HfTi3Sn2 (P-3m1), P-3m1 order with 43% unlike pairs by r2SCAN meta-GGA -> N(E) within ~0.4 eV of E$_{F}$ 0.757 states/eV per atom, configurational energy (P$\bar{6}$m2 ordering taken as zero) -5.734 meV per atom
BaSi6 (Cmcm) by HSE06 hybrid DFT -> N(E) within ~0.4 eV of E$_{F}$ 0.236 states/eV per atom